Computed values

DFT-PBEsol gives Hf4Ir3Mo in No. 139 a heat of formation of -0.8 eV per atom. r²SCAN+rVV10 gives Ba6BiI5 in No. 12 a Drude plasma energy ħΩ_p of 3.48 eV, an rms band velocity at the Fermi level of 6.02 ×10⁵ m/s, a ρ0 × λ of 25.7 ×10⁻¹⁶ Ω m², a lowest plasma frequency ωp of 3.39 eV, a maximum Drude plasma frequency of 3.63 eV and a ρ × λ (best axis) of 24.1 ×10⁻¹⁶ Ω m². GW (G0W0 from r²SCAN) gives Bi2Sb4SeTe8 in No. 8 (+3.6% biaxial strain in the (001) plane, other dimensions held) a theoretical lowest direct bandgap of 0.578 eV. r²SCAN+rVV10 predicts that C6H5N2Cl in No. 2 has a band gap pressure coefficient of 85.8 meV/GPa, a theoretical bandgap volume deformation potential αV of -1.14 eV, a theoretical direct-gap volume deformation potential aV of -0.96 eV and a bulk modulus (K) of 13.2 GPa.